Computed values

Crystal & Space group & Method & Energy of formation [eV/atom] \\
\hline
Ba2 Cu1 Se3 & No. 71 & HSE06 & -1.54 \\